Computed values

Task: estimate the r2SCAN+rVV10 result for EuY2Se4 (space group Pnma).
Answer: ∂Eg/∂p -31.4 meV/GPa, computed volume deformation potential of the band gap aV 1.69 eV, computed derivative of the smallest direct gap with respect to ln V 1.69 eV, d(log moment)/d(log volume) 0.03 and incompressibility K 53.9 GPa

Task: estimate the r²SCAN result for SrY2IrO6 (space group P21/c).
Answer: Pugh's ratio B/G 2.34, longitudinal acoustic velocity 5.35 km/s, transverse elastic wave velocity vt 2.79 km/s, average sound velocity 3.12 km/s, characteristic Debye temperature Θ 388 K and minimum lattice thermal conductivity 1.1 W/mK

Q: What does HSE give for Ag3SbO4 (space group P-43n) (+2% uniaxial strain along [110], other dimensions held)?
A: The energy relative to the unstrained structure is 1.049 meV atom⁻¹ and the stress along the uniaxial loading direction (positive for tension) is 1.133 GPa.

Task: estimate the HSE06 + SOC result for holes in Li3SbO4 (space group P2/c).
Answer: thermopower S with 1e+18 carriers/cm³ at 900 K 868 uV/K, thermopower S with 1e+19 carriers/cm³ at 900 K 670 uV/K, thermopower S with 1e+20 carriers/cm³ at 900 K 472 uV/K and thermopower S with 1e+21 carriers/cm³ at 900 K 276 uV/K

Task: estimate the Boltzmann equation in PET-MAD, on a structure that the potential relaxed and DFT didn't result for jadeite (NaAlSi2O6) (space group C2/c) (temperature: 300).
Answer: MFP below which phonons contribute 50% of κ_lat at 300 K (ML potential, BTE) 29.9 nm, lattice contribution to the a-axis thermal conductivity at 300 K (MLFF + BTE) 6.87 W/mK, κ_lat along the b axis at 300 K from the phonon Boltzmann equation with a machine-learned potential 7.08 W/mK and lattice thermal conductivity along [001] at 300 K obtained by solving the BTE with MLIP force constants 11.01 W/mK
Experimentally, NaAlSi2O6 (C2/c) has a thermal conductivity of 5.611 W/(m K) (jadeite, 298 K) and a thermal conductivity of 6.661 W/(m K) (jadeite).

Task: estimate the WC result for rutile-type RuO2.
Answer: density of states within about 0.4 eV of the Fermi energy 0.701 states/eV per atom

Task: estimate the r²SCAN result for SrAuIn3 (space group I4mm).
Answer: number of 5d electrons per gold atom in filled states 9.6, gold 5d band centre (filled states only, Fermi level at zero) -4.87 eV, number of 5s electrons per indium atom in filled states 1.2, indium 5s band centre (filled states only, Fermi level at zero) -5.54 eV, number of 5p electrons per indium atom in filled states 2.3 and indium 5p band centre (filled states only, Fermi level at zero) -2.88 eV

Q: What does r²SCAN give for La3Cu2Si3 (space group Cmcm)?
A: The mean E_vac for a set of vacancies is 1.33 eV.

Q: What does HSE give for RbFe2PdCl8 (space group C2/m)?
A: The computed E_gap is 1.5 eV.

Q: What does r2SCAN+U give for ZnMnO(AsO4) (space group Pnma)?
A: The ∂Eg/∂p is -43.8 meV/GPa, the computed volume deformation potential of the band gap aV is 2.64 eV, the d(log moment)/d(log volume) is 0.06 and the incompressibility K is 60.2 GPa.

Q: What does r2SCAN+rVV10 give for the (11-1) surface plane of Al2Si2O7 (space group C2/c)?
A: The surface ionization potential (IP) is 8.3 eV.

Task: estimate the an estimate of Ce³⁺'s light (r2SCAN+U ΔSCF and a learned potential's force constants) result for GdAlO3 perovskite (space group Pnma).
Answer: estimated Ce³⁺ Stokes shift 0.23 eV and estimated bandwidth of each component of the Ce³⁺ emission doublet at 300 K 205 meV

Q: What does r2SCAN+rVV10 give for a film of RuAl(110) on matlockite-structured LaOBr(001) (remark: this method failed a lab check: a work of adhesion's change between two substrates)?
A: The separation work is 0.49 J/m^2, the W_adh (upper limit 2 × metal surface energy) is 0.49 J/m^2 and the contact angle is 145 °.

Task: estimate the r2SCAN+SOC result for L1₂-ordered Pt3Ag.
Answer: density of states within about 0.4 eV of the Fermi energy 0.851 states/eV per atom

Q: What does r²SCAN give for La2Ag3Ga (space group Pmm2)?
A: The unscreened intraband plasma energy is 3.53 eV, the minimum unscreened plasma energy over polarizations is 3.04 eV, the lowest bulk plasmon energy is 10.99 eV, the localised surface plasmon Q factor (−ε1/ε2) for 633 nm light is 0.50, the solar absorptance αs (opaque) is 37 % and the visible transmittance T_vis at a film thickness of 10 nm is 34 %.

Task: estimate the r²SCAN result for HfPTe (space group Immm).
Answer: Vzz(Te) 10.6 ×10²¹ V/m² and EFG asymmetry (Te) 0.12

Task: estimate the r²SCAN result for Li15Au4 (space group I-43d).
Answer: density of states at the Fermi level with spin-orbit coupling 0.30 per eV per atom

Q: What does HSE06 + SOC give for electrons in Sr4PdTi3O12 (space group P-1)?
A: The thermopower S with 1e+18 carriers/cm³ at 300 K is -475 uV/K, the thermopower S with 1e+19 carriers/cm³ at 300 K is -277 uV/K, the thermopower S with 1e+20 carriers/cm³ at 300 K is -88 uV/K and the thermopower S with 1e+21 carriers/cm³ at 300 K is -38 uV/K.

Task: estimate the RPBE result for the (0001) surface plane of moncheite (PtTe2).
Answer: DFT-RPBE adsorption energy E_ads of O 2.29 eV

Task: estimate the GGA-PBEsol result for the (100) surface plane of RbBa2TaO5 (space group Immm) (8.1 Å slab).
Answer: surface formation energy 0.6 J/m^2

Task: estimate the r²SCAN result for TaCuAu2 (space group P4/mmm).
Answer: C11 242 GPa, C12 140 GPa, C13 170 GPa, C33 199 GPa, C44 101 GPa and C66 54.1 GPa

Task: estimate the HSE06 + SOC result for holes in Cs3ZnH5 (space group I4/mcm).
Answer: thermopower S with 1e+18 carriers/cm³ at 300 K 458 uV/K, thermopower S with 1e+19 carriers/cm³ at 300 K 264 uV/K, thermopower S with 1e+20 carriers/cm³ at 300 K 100 uV/K and thermopower S with 1e+21 carriers/cm³ at 300 K 29 uV/K

Task: estimate the r²SCAN result for Mn4CoZnN2 (space group P-6m2).
Answer: Mn 3d partial density of states at the Fermi level per eV per Mn atom 0.35, Co 3d partial density of states at the Fermi level per eV per Co atom 0.41, Zn 3d partial density of states at the Fermi level per eV per Zn atom 0.007 and N 2p partial density of states at the Fermi level per eV per N atom 0.12

Q: What does r²SCAN give for SrLa2Ni4Ga2 (space group C2/m)?
A: The average net Bader charge per Sr atom is 1.29 e, the average net Bader charge per La atom is 1.21 e, the average net Bader charge per Ni atom is -0.75 e and the average net Bader charge per Ga atom is -0.37 e.

Q: What does r²SCAN give for Pt9Cu2Au (space group P4/mmm)?
A: The density of states at the Fermi energy is 0.77 per eV per atom.

Task: estimate the r²SCAN result for FeIr (space group Pm-3m).
Answer: magnetisation μ_0M computed with the r²SCAN functional 0.00 T

Q: What does r2SCAN with HSE06 band edges give for a Tl antisite on the Li site in Li5TlO4 (space group P42/nmc) (8f site at (0.12, 0.88, 0.25), most favorable growth conditions for the defect) (remark: further charges may be stable)?
A: The formation energy at the VBM for charge state +2 is -2.70 eV and the formation energy at the VBM for charge state 0 is 1.75 eV.

Q: What does r2SCAN+rVV10 give for Al4As2Se3 (space group P21)?
A: The magnetic moment is 0.0 μB/atom.

Task: estimate the MACE-MPA-0 (machine-learned potential) result for ScNbInC (space group P-3m1).
Answer: C44 57.70 GPa, Hill-averaged Poisson ratio 0.263, longitudinal sound speed in the polycrystalline material 5.566 km/s, aggregate shear-wave velocity VS 3.156 km/s and elastic Debye temperature θD 403.6 K

Task: estimate the HSE result for interstitial O in TiSn2O4 (space group P42/mbc) (remark: further charges may be stable).
Answer: (2-/0) level relative to the valence band maximum 1.14 eV and (2-/0) level's depth below the conduction band minimum 0.81 eV

Task: estimate the r²SCAN result for Ag2Mo2O5(SeO3)2 (space group C2/c).
Answer: Pugh's ratio B/G 2.81, longitudinal acoustic velocity 3.80 km/s, transverse elastic wave velocity vt 1.87 km/s, average sound velocity 2.10 km/s, characteristic Debye temperature Θ 261 K and minimum lattice thermal conductivity 0.73 W/mK

Q: What does HSE06 + SOC give for AgPtF5 (space group C2/c)?
A: The thermopower S (undoped, T = 900 K) is -951 uV/K.